Simulation summary

Crystal  Symmetry  Functional  Result
LaZrSe2  R-3m  r²SCAN  volume of the unit cell (hexagonal axes) 288.4 Å³; number of atoms in the cell 12
CaCrH6  R-3  GGA-PBEsol  volume of the unit cell (hexagonal axes) 185.6 Å³; number of formula units Z 3
Zn2VO4  Imma  GGA-PBE  volume of the unit cell 304.9 Å³; number of atoms in the cell 28
Sr2MnVO6  I4/mmm  r²SCAN  volume of the unit cell (20 atoms) 230.2 Å³
PdPb4  Ccce  PET-MAD-S 1.6 (machine-learned potential)  volume of the unit cell (Z = 4) 559.9 Å³; volume per atom 28.00 Å³
Sr32TiV7N32  P1  r²SCAN  volume of the unit cell 1341 Å³; number of formula units Z 1; volume per atom 18.63 Å³
Eu3BiN  Pm-3m  r2SCAN+rVV10  volume of the unit cell 126.8 Å³; number of atoms in the cell 5
LuInO3  Ibca  PBE0  volume of the unit cell 1085 Å³; number of formula units Z 16; volume per atom 13.56 Å³
Mg2Cd3STe4  Imm2  PET-MAD-S 1.6 (machine-learned potential)  volume of the unit cell 643.6 Å³; number of formula units Z 2
ZrMnFe  Cmcm  r²SCAN  volume of the unit cell (Z = 8) 367.0 Å³; volume per atom 15.29 Å³
YRuGa4  Pmma  r²SCAN  volume of the unit cell 213.4 Å³; number of atoms in the cell 12
ScHfRuIr  F-43m  r²SCAN  volume of the unit cell 267.7 Å³; number of formula units Z 4; volume per atom 16.73 Å³
MgCdS10  C2/m  PBE+D3(BJ)  volume of the unit cell 531.1 Å³; number of formula units Z 2
Sc4InB2N7  Cm  PET-OMat-S (machine-learned potential)  volume of the unit cell 330.1 Å³; number of atoms in the cell 28
WV2  Fd-3m  r²SCAN  volume of the unit cell (Z = 8) 337.4 Å³; volume per atom 14.06 Å³
FeNi2CuN  P4/mmm  r2SCAN+rVV10  volume of the unit cell 51.90 Å³; number of formula units Z 1
KEuTiO4  P4/nmm  r²SCAN  volume of the unit cell 190.8 Å³; number of formula units Z 2
Ti2Cr2C3  R-3m  r²SCAN  volume of the unit cell (hexagonal axes) 221.1 Å³; number of formula units Z 3
wurtzite SiGe  P63mc  Tersoff (force field)  volume of the unit cell (4 atoms) 85.09 Å³
Hf5N4  I4/m  GGA-PBEsol  volume of the unit cell 227.5 Å³; number of atoms in the cell 18
Ta  Im-3m  AM05  volume of the unit cell (2 atoms) 35.32 Å³
YGaN2  P3m1  PET-OMat-S (machine-learned potential)  volume of the unit cell 60.64 Å³; number of formula units Z 1; volume per atom 15.16 Å³
rock-salt YS  Fm-3m  r²SCAN  volume of the unit cell 168.5 Å³; number of atoms in the cell 8; volume per atom 21.06 Å³
GaAl7P2As6  Pm  PET-OMAD-S (machine-learned potential)  volume of the unit cell 355.7 Å³; number of formula units Z 1